Computed values

* Pd2Ni3Co [P2/m, no. 10]: PBEsol+DMFT Sommerfeld coefficient γ 167.52 mJ/(mol K²)
* ordered TiTa2.5Nb0.5 [I4/mmm, no. 139]: PBEsol+DMFT Sommerfeld coefficient γ 16.552 mJ/(mol K²)
* ZnCo2Ga [Fm-3m]: PBEsol+DMFT Sommerfeld coefficient γ 6.448 mJ/(mol K²)
* Mn2N [P6_3/mmc, no. 194], at p = 4 GPa: PBEsol+DMFT Sommerfeld coefficient γ 9.243 mJ/(mol K²)
* NbSiBi [P4/nmm, no. 129]: PBEsol+DMFT Sommerfeld coefficient γ 2.412 mJ/(mol K²)
* InTi2C MAX phase, -1.5% axial strain in the [0001] direction: PBEsol+DMFT Sommerfeld coefficient γ 3.168 mJ/(mol K²)
* Ti2Ge [I4/mcm]: PBEsol+DMFT Sommerfeld coefficient γ 4.116 mJ/(mol K²)
* NiPt [Pmmn, no. 59]: PBEsol+DMFT Sommerfeld coefficient γ 17.934 mJ/(mol K²) [expt.: Pt0.5Ni0.5 (alloy, disordered fcc, Fm-3m): Sommerfeld coefficient 12.81 mJ/(mol K²) (polycrystal, disordered, low-temperature specific heat)]
* Ga2Ni6N [Fm-3m, no. 225]: PBEsol+DMFT Sommerfeld coefficient γ 13.410 mJ/(mol K²)
* NbRhSb [F-43m]: PBEsol+DMFT Sommerfeld coefficient γ 16.296 mJ/(mol K²)
* Rh2Al3 [P-3m1]: PBEsol+DMFT Sommerfeld coefficient γ 7.115 mJ/(mol K²)
* L10 RhV: PBEsol+DMFT Sommerfeld coefficient γ 7.136 mJ/(mol K²)
* Zr4FeNiAs2 [Pm]: PBEsol+DMFT Sommerfeld coefficient γ 16.784 mJ/(mol K²)
* Fe2LaMgSb2 [P-3m1, no. 164]: PBEsol+DMFT Sommerfeld coefficient γ 37.644 mJ/(mol K²)
* Mn2C [Pnnm, no. 58], -0.8% axial strain in the [010] direction: PBEsol+DMFT Sommerfeld coefficient γ 21.075 mJ/(mol K²)
* NiCu [Pmma]: PBEsol+DMFT Sommerfeld coefficient γ 8.734 mJ/(mol K²)
* CoRhAg [Pmm2, no. 25]: PBEsol+DMFT Sommerfeld coefficient γ 40.80 mJ/(mol K²)
* TiNiCuAl [P-6m2]: PBEsol+DMFT Sommerfeld coefficient γ 9.876 mJ/(mol K²)
* Cu2CoSc3 [P4/mmm, no. 123]: PBEsol+DMFT Sommerfeld coefficient γ 13.566 mJ/(mol K²)
* FeMn3Hf2 [R-3m, no. 166], -1% axial strain in the [0001] direction: PBEsol+DMFT Sommerfeld coefficient γ 47.100 mJ/(mol K²)
* Ni6PtPd3 [Pm, no. 6], ordered, space group Pm, 54% unlike pairs: PBEsol+DMFT Sommerfeld coefficient γ 186.9 mJ/(mol K²)
* ZrV2CN2 [Imm2], on the lattice of ZrNb2CN2: PBEsol+DMFT Sommerfeld coefficient γ 19.296 mJ/(mol K²)
* ZnNi4Sc [F-43m, no. 216]: PBEsol+DMFT Sommerfeld coefficient γ 12.108 mJ/(mol K²)
* ordered Zr0.5Ti0.5Te2 [P2/m, no. 10], -3% axial strain in the [001] direction: PBEsol+DMFT Sommerfeld coefficient γ 2.889 mJ/(mol K²)